First-principles data

1. strontium europium hafnium oxide SrEuHf2O6 in Cmmm: DFT (r2SCAN) energy above hull 22 meV/atom, cohesive energy 6.99 eV/atom, density 8.41 g/cm³, formation energy with spin-orbit coupling -3.609 eV/atom
2. Cs2H6O6Pb in R-3: DFT (r2SCAN) energy above hull 0.0 meV/atom, cohesive energy 3.59 eV/atom, density 4.78 g/cm³, formation energy with spin-orbit coupling -1.227 eV/atom
3. bismuth niobium oxide BiNbO4 in C2/c: DFT (r2SCAN) energy above hull 18 meV/atom, cohesive energy 5.63 eV/atom, density 7.69 g/cm³, formation energy with spin-orbit coupling -2.193 eV/atom [experimental value: BiNbO4 (phase not stated): density = 7.297 g/cm³ (from XRD lattice parameters)]
4. calcium gadolinium oxide CaGd4O7 in P-1: DFT (r2SCAN) energy above hull 38 meV/atom, cohesive energy 6.77 eV/atom, density 7.23 g/cm³
5. double perovskite Ba2LuO6Ta: DFT (r2SCAN) energy above hull 0.0 meV/atom, cohesive energy 6.83 eV/atom, density 8.19 g/cm³, formation energy with spin-orbit coupling -3.487 eV/atom
6. PdH2Br6 in C2/c: r2SCAN+rVV10 energy above hull 124 meV/atom, cohesive energy 2.15 eV/atom, density 3.94 g/cm³
7. lithium yttrium niobium oxide LiY2NbO6 in P21/c: DFT (r2SCAN) energy above hull 37 meV/atom, cohesive energy 6.67 eV/atom, density 5.25 g/cm³
8. lithium scandium titanium oxide Li2ScTiO4 in Imm2: r2SCAN+U energy above hull 6 meV/atom, density 3.67 g/cm³
9. CsO6SbTe in Imma: DFT (r2SCAN) energy above hull 0.0 meV/atom, cohesive energy 4.03 eV/atom, density 5.93 g/cm³, formation energy with spin-orbit coupling -1.516 eV/atom
10. Tutton salt Tl2Mn(SeO4)2·6H2O: r2SCAN+U energy above hull 3 meV/atom, density 3.91 g/cm³, formation energy with spin-orbit coupling -1.108 eV/atom [experimental value: density = 3.833 g/cm³ (single crystal, 293 K)]
11. KNaCuBr4 in P21/m: r2SCAN+U+rVV10 energy above hull 58 meV/atom, density 3.71 g/cm³
12. C13H16I2N4O in P-1: r2SCAN+rVV10 energy above hull 191 meV/atom, cohesive energy 4.66 eV/atom, density 2.09 g/cm³, formation energy with spin-orbit coupling -0.146 eV/atom
13. cadmium aluminum molybdenum oxide Cd4Al6MoO16 in I-43m: DFT (r2SCAN) energy above hull 39 meV/atom, cohesive energy 5.36 eV/atom, density 4.10 g/cm³
14. barium tungsten oxide Ba3W2O9 in R-3m: DFT (r2SCAN) energy above hull 0.0 meV/atom, cohesive energy 6.32 eV/atom, density 7.71 g/cm³, formation energy with spin-orbit coupling -2.912 eV/atom
15. KCaInCl4 in I4mm: r2SCAN+rVV10 energy above hull 81 meV/atom, cohesive energy 3.67 eV/atom, density 2.56 g/cm³
16. hexagonal Ga2S3: DFT (r2SCAN) energy above hull 0.0 meV/atom, cohesive energy 3.72 eV/atom, density 3.56 g/cm³ [experimental value: Ga2S3 (Cc): cohesive energy = 3.92 eV per atom (heats of formation), density = 3.75 g/cm³]